compound	space group	system	functional	result
AgCrSe₃Sn	Cmcm, #63	(0 1 0) face, 21.5-Å-thick slab	DFT (r2SCAN)	work function Φ 4.7 eV
NbPt₄Rh₄	I4/mmm, #139	-	DFT (r2SCAN)	G 130 GPa; Young's modulus 335 GPa